Calculated properties

- Y5SiSe4 (Immm): r2SCAN meta-GGA magnetic moment 0.00 μB/formula unit
- MnRhCoGa intermetallic (#216): SOGGA (remark: other calculations of this phase find no net moment) total moment μ_tot 4.09 μB per formula unit
- sodium thallium fluoride Na5TlF8 (#71): r2SCAN+rVV10 total moment μ_tot 0.00 μB per formula unit
- magnesium titanium nitride MgTi3N4 (#221): r2SCAN meta-GGA total spin moment 0.00 μB per formula unit